DFT results

Sc₆Ru₅Au [Immm] | r2SCAN meta-GGA | shortest Sc–Ru bond length 2.73 Å | shortest Sc–Au bond length 2.84 Å
Sr₂PaNpO₆ [P2₁/c] | r2SCAN+U | shortest Pa–O bond length 2.17 Å | shortest Np–O bond length 2.36 Å | shortest Sr–O bond length 2.50 Å
Co₂In₃ [C2/m] | r2SCAN meta-GGA | closest Co–Co contact distance 2.52 Å | shortest Co–In bond length 2.60 Å
Tl₃Ce₂ZrSe₆ [C2/m] | r2SCAN+rVV10 | shortest Zr–Se bond length 2.76 Å | shortest Ce–Se bond length 2.97 Å | shortest Tl–Se bond length 3.24 Å
La₂CoNi [R3m] | r2SCAN+rVV10 | shortest Co–Ni bond length 2.34 Å | shortest La–Ni bond length 2.98 Å | shortest La–Co bond length 2.99 Å
Sr₃Mg₂ [P4/mmm] | r2SCAN meta-GGA | shortest Sr–Mg bond length 3.63 Å | closest Sr–Sr contact distance 4.16 Å
IrTe₆Cl₃ [R3̄c] | r2SCAN+rVV10 | shortest Ir–Te bond length 2.67 Å | shortest Te–Cl bond length 2.81 Å
InCrCl₃ [Pm3̄m] | r2SCAN+U | shortest Cr–Cl bond length 2.48 Å | shortest In–Cl bond length 3.50 Å
Mn₂CuAu₆ [P4₂/mnm] | r2SCAN meta-GGA | shortest Cu–Au bond length 2.68 Å | shortest Mn–Au bond length 2.77 Å
Ca3PtCu3 [C2/m] | r2SCAN meta-GGA | closest Cu–Cu contact distance 2.41 Å | shortest Pt–Cu bond length 2.50 Å | shortest Ca–Cu bond length 2.91 Å
La₂MgCu₃Zn₄ [P4̄m2] | r2SCAN meta-GGA | shortest Cu–Zn bond length 2.52 Å | shortest Mg–Zn bond length 2.65 Å | shortest La–Cu bond length 3.14 Å
Sr₂BiScO₆ [Fm3̄m] | r2SCAN meta-GGA | shortest Bi–O bond length 2.06 Å | shortest Sc–O bond length 2.06 Å | shortest Sr–O bond length 2.91 Å
SrCaAgZn [Amm2] | r2SCAN meta-GGA | shortest Ag–Zn bond length 2.71 Å | shortest Ca–Ag bond length 3.17 Å | shortest Sr–Ag bond length 3.32 Å
Sc₂Ag₃Sn₃ [Pmmm] | r2SCAN meta-GGA | closest Ag–Ag contact distance 2.93 Å | shortest Sc–Sn bond length 3.00 Å | shortest Ag–Sn bond length 3.01 Å
Li2PbGeS4 [I-42m] | r2SCAN meta-GGA | shortest Ge–S bond length 2.22 Å | shortest Li–S bond length 2.46 Å | shortest Pb–S bond length 3.07 Å
La2CoGa2 [C2/m] | r2SCAN meta-GGA | shortest Co–Ga bond length 2.48 Å | shortest La–Co bond length 2.98 Å | shortest La–Ga bond length 3.13 Å
BaAuGa₂ [Cmcm] | r2SCAN meta-GGA | shortest Au–Ga bond length 2.65 Å | shortest Ba–Au bond length 3.44 Å
KUSbO₆ [Ima2] | r2SCAN meta-GGA | shortest Sb–O bond length 1.98 Å | shortest U–O bond length 2.06 Å | shortest K–O bond length 2.74 Å
Ba₂Zn₄GeSi₃ [P4̄m2] | r2SCAN meta-GGA | shortest Zn–Si bond length 2.54 Å | shortest Zn–Ge bond length 2.62 Å | shortest Ba–Si bond length 3.38 Å
YSc₂GaO [P4/mmm] | r2SCAN meta-GGA | shortest Sc–O bond length 2.19 Å | shortest Y–O bond length 2.32 Å | shortest Y–Ga bond length 3.10 Å
B2 AuCd [Pm-3m] | r2SCAN meta-GGA | shortest Au–Cd bond length 2.90 Å
C₉H₁₈F₃O₃STe₂ [P1̄] | r2SCAN+rVV10 | shortest C–H bond length 1.09 Å | shortest C–F bond length 1.34 Å | shortest O–S bond length 1.45 Å | shortest C–Te bond length 2.17 Å
Ba₂YVO₆ [Fm3̄m] | r2SCAN meta-GGA | shortest V–O bond length 1.89 Å | shortest Y–O bond length 2.24 Å | shortest Ba–O bond length 2.92 Å
TbDyO₂(CN₂) [P3m1] | r2SCAN meta-GGA | shortest C–N bond length 1.23 Å | shortest Dy–O bond length 2.23 Å | shortest Tb–O bond length 2.24 Å